DFT results

According to DFT (r2SCAN), monoclinic O2Sc3Se2 (C2/m, no. 12) has an interband ε2 (0.5 eV) of 17, an interband ε2 (0.75 eV) of 5.6, an interband ε2 (1 eV) of 4.8, an interband ε2 (1.25 eV) of 3.4, an interband ε2 (1.5 eV) of 3.1 and an interband ε2 (2 eV) of 1.5.

According to PBEsol+DMFT, AlB2-type B2Cr (-1% equibiaxial strain in (0001)) has a largest lasting moment of a d shell in the paramagnet of 0.849 μB, a largest instantaneous moment of a d shell of 2.045 μB and a mass enhancement of the quasiparticles of 2.159.